DFT results

compound & space group & method & result \\
\hline
barium platinum fluoride (BaPtF₆) & R3̄ & r2SCAN meta-GGA & unit-cell volume (hexagonal axes, Z = 3) 341.3 Å³ \\
HgZnS2 & P3m1 & GGA-PBEsol & cell volume V 88.79 Å³; number of formula units Z 1 \\
ordered Ge₀.₅Si₀.₅O₂ & C2 & GGA-PBEsol & unit cell volume 394.3 Å³; number of atoms in the cell 24 \\
La₂CCl₂ & P3̄m1 & SevenNet-l3i5+D3(BJ) (machine-learned potential) & volume of the conventional unit cell (Z = 1) 126.7 Å³ \\
NdTaON₂ perovskite & - & GGA-PBE & cell volume V 262.0 Å³; number of formula units Z 4; volume per atom 13.10 Å³ \\
Fe5Si3 & P4/mmm & r2SCAN meta-GGA & unit-cell volume (8 atoms) 87.60 Å³; volume per atom 10.95 Å³ \\
beta-SnS & Cmcm & PET-MAD-S 1.6 (machine-learned potential) & unit cell volume (8 atoms) 198.0 Å³ \\
Rh-Au-Sn compound Rh₄AuSn₃ & P4/mmm & PET-OMat-S (machine-learned potential) & unit cell volume 135.5 Å³; number of atoms in the cell 8 \\
Ba3CaRu2O9 & P-3m1 & OFR2 & cell volume (15 atoms) 203.6 Å³ \\
Bi3GaTe6 & P3m1 & r2SCAN+rVV10 & unit cell volume (Z = 1) 344.0 Å³ \\
WMoTe4 & P-3m1 & rev-vdW-DF2 & cell volume 305.1 Å³; number of formula units Z 2; volume per atom 25.42 Å³ \\
In3GaN4 & C2/m & PET-OMat-S (machine-learned potential) & unit cell volume 393.4 Å³; number of formula units Z 4 \\